Computed values

## trigonal Mg3Sb2 (0001) on a cubic ScN (100) substrate
r2SCAN+rVV10 with HSE06 band edges results
valence offset (film less substrate): 1.12 eV
conduction offset (film less substrate): 0.72 eV

## trigonal BaMg2As2 (10-11) on a hexagonal MoS2 (0001) substrate
r2SCAN+rVV10 with HSE06 band edges results
valence offset (film less substrate): 0.91 eV
conduction offset (film less substrate): 1.03 eV

## I-42d AgGaTe2(110) on Cmc21 K2S3(010), fit 2
r2SCAN+rVV10 with HSE06 band edges results
valence offset (film less substrate): 0.296 eV
conduction offset (film less substrate): -1.01 eV

## rhombohedral RbHoO2 (0001) on a cubic SiC2N4 (110) substrate
r2SCAN+rVV10 with HSE06 band edges results
remark: 4f levels left out
valence offset (film less substrate): 1.57 eV
conduction offset (film less substrate): 1.07 eV

## Cmc21 Bi2SiO5(110) on Cmc21 Bi2GeO5(110)
r2SCAN+rVV10 with HSE06 band edges results
valence offset (film less substrate): -0.0725 eV
conduction offset (film less substrate): 0.133 eV

## Cmc21 K2Se3(100) on P3121 Te(10-10)
r2SCAN+rVV10 with HSE06 band edges results
valence offset (film less substrate): -0.76 eV
conduction offset (film less substrate): 0.31 eV

## tetragonal AlInAs2 (112) [zincblende (110)] on a cubic InAs (110) substrate, fit 2
r2SCAN+rVV10 results
remark: not checked against measurements
valence offset (film less substrate): -0.21 eV
conduction offset (film less substrate): 0.89 eV

## trigonal AgScSe2 (10-12) on a rhombohedral LaCuO2 (01-12) substrate
r2SCAN+rVV10 with HSE06 band edges results
valence offset (film less substrate): 1.26 eV
conduction offset (film less substrate): -1.20 eV

## monoclinic V2O5 (001) on a tetragonal ZnSnSb2 (101) substrate
r2SCAN+rVV10 with HSE06 band edges results
valence offset (film less substrate): -2.71 eV
conduction offset (film less substrate): -0.24 eV

## cubic Ge (110) on a cubic La2O3 (110) substrate
r2SCAN+rVV10 with HSE06 band edges results
valence offset (film less substrate): 3.01 eV
conduction offset (film less substrate): -1.23 eV

## tetragonal ZnIn2Te4 (100) on a cubic AlSb (100) substrate
r2SCAN+rVV10 with HSE06 band edges results
valence offset (film less substrate): -0.04 eV
conduction offset (film less substrate): -0.15 eV

## F-43m BN(110) on R-3m Bi2Se3(0001)
r2SCAN+rVV10 with HSE06 band edges results
valence offset (film less substrate): -1.95 eV
conduction offset (film less substrate): 3.62 eV

## orthorhombic Sb2Se3 (100) on a tetragonal Pb2ZrTiO6 (110) [perovskite (100)] substrate
r2SCAN+rVV10 with HSE06 band edges results
valence offset (film less substrate): 0.24 eV

## P4mm PbTiO3(100) on P-4m2 InGaP2(100) [zincblende (110)]
r2SCAN+rVV10 with HSE06 band edges results
valence offset (film less substrate): -1.14 eV
conduction offset (film less substrate): -0.0634 eV

## tetragonal Cu2ZnGeS4 (110) on a cubic PbS (110) substrate
r2SCAN+rVV10 with HSE06 band edges results
valence offset (film less substrate): -1.08 eV
conduction offset (film less substrate): 0.142 eV

## orthorhombic Mg2PN3 (100) on an orthorhombic Zn2PN3 (100) substrate
r2SCAN+rVV10 with HSE06 band edges results
valence offset (film less substrate): -0.215 eV
conduction offset (film less substrate): 0.723 eV

## cubic CsPbF3 (100) on a trigonal Te (10-10) substrate
r2SCAN+rVV10 with HSE06 band edges results
valence offset (film less substrate): 0.39 eV

## P-43m Cu3TaTe4(100) on F-43m ZnSe(110)
r2SCAN+rVV10 with HSE06 band edges results
valence offset (film less substrate): 1.77 eV
conduction offset (film less substrate): 1.06 eV

## tetragonal Si3Ge (112) [diamond structure (110)] on a tetragonal CuAlS2 (110) substrate
HSE results
remark: not checked against measurements
valence offset (film less substrate): 1.58 eV

## cubic FeSi (110) on a cubic La2Hf2O7 (110) substrate
r2SCAN+rVV10 with HSE06 band edges results
valence offset (film less substrate): 2.92 eV
conduction offset (film less substrate): -1.53 eV

## cubic AlP (111)A on a trigonal La2O3 (0001) substrate
r2SCAN+rVV10 with HSE06 band edges results
valence offset (film less substrate): 2.59 eV
conduction offset (film less substrate): -0.424 eV

## rhombohedral RbTbSe2 (10-14) on a cubic NbRuSb (110) substrate
r2SCAN+rVV10 with HSE06 band edges results
remark: 4f levels left out
valence offset (film less substrate): -1.26 eV
conduction offset (film less substrate): 0.28 eV

## orthorhombic Ca2Ge (011) on a cubic TiPtSn (110) substrate
r2SCAN+rVV10 with HSE06 band edges results
valence offset (film less substrate): 0.296 eV
conduction offset (film less substrate): -0.215 eV

## F-43m ZnSe(100) on Immm K2PtS2(011)
r2SCAN+rVV10 with HSE06 band edges results
valence offset (film less substrate): 0.32 eV
conduction offset (film less substrate): 0.26 eV

## tetragonal InGaAs2 (100) [zincblende (110)] on a cubic CsBr (110) substrate
r2SCAN+rVV10 with HSE06 band edges results
valence offset (film less substrate): 2.90 eV
conduction offset (film less substrate): -2.10 eV

## cubic BeS (110) on a rhombohedral CaPtF6 (01-12) substrate
r2SCAN+rVV10 with HSE06 band edges results
valence offset (film less substrate): 2.68 eV
conduction offset (film less substrate): 2.11 eV

## trigonal ZrSe2 (0001) on a tetragonal CoF2 (100) substrate
r2SCAN+rVV10 with HSE06 band edges results
valence offset (film less substrate): 2.00 eV
conduction offset (film less substrate): -2.12 eV

## cubic SiGe (110) on a cubic LaAlO3 (110) substrate
r2SCAN+rVV10 with HSE06 band edges results
valence offset (film less substrate): 4.80 eV
conduction offset (film less substrate): 0.942 eV

## monoclinic As2Te3 (201) on a cubic LiCl (100) substrate
r2SCAN+rVV10 with HSE06 band edges results
valence offset (film less substrate): 2.96 eV
conduction offset (film less substrate): -4.27 eV

## Fm-3m Mg2Sn(111) on Fm-3m TbN(100)
r2SCAN+rVV10 with HSE06 band edges results
remark: 4f levels left out
valence offset (film less substrate): 1.22 eV
conduction offset (film less substrate): 0.537 eV

## R-3m RbTmO2(10-14) on Ia-3 Gd2O3(110)
r2SCAN+rVV10 with HSE06 band edges results
remark: 4f levels left out
valence offset (film less substrate): 0.00 eV
conduction offset (film less substrate): -0.27 eV

## I-42d CdGeAs2(110) on I-42d AgGaSe2(110)
HSE results
remark: not checked against measurements
valence offset (film less substrate): 0.65 eV
conduction offset (film less substrate): -0.29 eV